Computed values

r²SCAN predicts that an interstitial S atom (Sᵢ) in NbGeSb (P4/nmm) has a binding energy of one added S atom of -3.86 eV, a volume that one added S atom takes up of 30.7 Å³ and a change of the cell's net moment with one S atom added of 0.00 μB.